DFT results

When Ag2SbAlSe4 (I-4, No. 82) is calculated with PET-OMat-S (machine-learned potential), the conventional cell volume (Z = 2) is 454.9 Å³. When TiNbO4 (P21/c, No. 14) is calculated with SevenNet-0 (machine-learned potential), the conventional cell volume is 126.1 Å³, the number of atoms in the cell is 12 and the volume per atom is 10.51 Å³. We ran HSE06 on strontium metatantalate (SrTa2O6) (P4/mmm, No. 123) and found that its conventional cell volume (9 atoms) is 122.7 Å³. When BaMg2GaO4F (I4/mcm) is calculated with HSE06, the conventional cell volume (Z = 4) is 424.8 Å³ and the volume per atom is 11.80 Å³. We ran PBE on TaWC2 (P4/mmm, No. 123) and found that its conventional cell volume is 43.35 Å³ and its number of atoms in the cell is 4. When Pd6AuCu (P4/mmm, No. 123) is calculated with PBEsol, the conventional cell volume is 115.8 Å³, the number of formula units Z is 1 and the volume per atom is 14.48 Å³. When indium(I) iodide (InI) (Cmcm, No. 63) is calculated with r²SCAN+rVV10, the conventional cell volume is 288.0 Å³ and the number of formula units Z is 4. We ran r2SCAN on Ta7Si (P21/m, No. 11) and found that its conventional cell volume is 557.8 Å³ and its number of formula units Z is 4. We ran r2SCAN on WMo2NiB3 (Cmcm, No. 63) and found that its conventional cell volume is 287.0 Å³ and its number of formula units Z is 4. We ran r2SCAN on YLF (LiYF4) (I41/a, No. 88) and found that its conventional cell volume (24 atoms) is 285.4 Å³. When KNa4Cu3F12 (Im-3, No. 204) is calculated with r2SCAN, the conventional cell volume is 517.2 Å³ and the number of formula units Z is 2. When LiAgGa2 (Fm-3m, No. 225) is calculated with MACE-MPA-0 (machine-learned potential), the conventional cell volume (16 atoms) is 269.5 Å³. We ran LDA+U on MgZnO2 (R-3m) and found that its conventional cell volume (hexagonal axes) is 110.5 Å³ and its number of formula units Z is 3. When Li2BeH4 (Fd-3m) is calculated with r²SCAN+rVV10, the conventional cell volume is 409.4 Å³, the number of formula units Z is 8 and the volume per atom is 7.310 Å³. We ran PBE+D3(BJ) on As2PBr (P3m1, No. 156) and found that its conventional cell volume (12 atoms) is 255.3 Å³ and its volume per atom is 21.27 Å³. We ran r2SCAN on AlVN2 (P63/mmc, No. 194) and found that its conventional cell volume is 66.32 Å³, its number of formula units Z is 2 and its volume per atom is 8.290 Å³. When Lu2Co3Si5 (P4/mnc, No. 128) is calculated with PBEsol, the conventional cell volume is 546.8 Å³, the number of atoms in the cell is 40 and the volume per atom is 13.67 Å³. We ran MS2 on HfTaNb2S2 (P4mm, No. 99) and found that its conventional cell volume is 105.7 Å³ and its number of atoms in the cell is 6. When Co3GaGe2 (P6/mmm) is calculated with r2SCAN, the conventional cell volume is 82.32 Å³ and the number of formula units Z is 1. When palladium monogermanide (PdGe) (I-4m2, No. 119) is calculated with PBEsol, the conventional cell volume (4 atoms) is 66.40 Å³. When MgCd4BeS3Te3 (Cm, No. 8) is calculated with r2SCAN, the conventional cell volume (24 atoms) is 656.1 Å³ and the volume per atom is 27.34 Å³. We ran HSE06 on Mg2CdAs2 (P-3m1, No. 164) and found that its conventional cell volume (Z = 1) is 110.1 Å³ and its volume per atom is 22.02 Å³. We ran LDA on InVP2Br2 (P-6m2) and found that its conventional cell volume is 130.9 Å³ and its number of atoms in the cell is 6. When Hf5TaSiC3 (P3m1, No. 156) is calculated with PBEsol, the conventional cell volume is 156.1 Å³ and the number of atoms in the cell is 10. When AlInGaBAs4 (Pm, No. 6) is calculated with r2SCAN, the conventional cell volume (Z = 1) is 172.7 Å³. We ran r2SCAN on D024 HfPd3 (P63/mmc) and found that its conventional cell volume is 252.4 Å³, its number of atoms in the cell is 16 and its volume per atom is 15.78 Å³. We ran r2SCAN on ScLu2AlO6 (C2/m, No. 12) and found that its conventional cell volume is 222.4 Å³ and its number of formula units Z is 2. We ran HSE06 on Rb2PdS2 (Immm, No. 71) and found that its conventional cell volume is 266.5 Å³ and its number of formula units Z is 2. When Hf4Fe3Pt (Pmmm) is calculated with SevenNet-l3i5 (machine-learned potential), the conventional cell volume (Z = 1) is 130.3 Å³. When Mg2MoSe3 (P1, No. 1) is calculated with r²SCAN+rVV10, the conventional cell volume (18 atoms) is 369.7 Å³ and the volume per atom is 20.54 Å³. When Ca2Ir2GaSi (P4mm) is calculated with MACE-MPA-0 (machine-learned potential), the conventional cell volume (Z = 1) is 123.3 Å³. When Pb3BiV3O12 (Cc, No. 9) is calculated with optB86b-vdW, the conventional cell volume (Z = 4) is 1250 Å³.